DFT results

r2SCAN gives Ti3Sn (Pm-3n) a net magnetic moment of 3.54 μB per formula unit.
r2SCAN+rVV10 gives Mo4S10Se7Te3Ti3Zr3 (P1, no. 1) a net moment of 0.00 μB/formula unit.
r2SCAN+rVV10 gives BrF2NbO (Pc, no. 7) a total magnetic moment of 0.00 μB/formula unit.
r2SCAN gives Fe3O6PoSr2 (Fmm2, no. 42) a total spin moment per formula unit of 0.00 μB.
vdW-DF3-opt2 predicts that Bi3Li4 (Immm, no. 71) has a total spin moment of 0.00 μB per formula unit.
r2SCAN gives Mg3Ti3In2 (Amm2) a total magnetic moment of 4.33 μB/formula unit.
r2SCAN gives CdMg2 (I41/amd, no. 141) a net moment of 0.00 μB per formula unit.
optPBE-vdW gives Fe9Co2Pt (P4/mmm) (remark: another spin order may be lower) a magnetic moment per formula unit of 26.87 μB.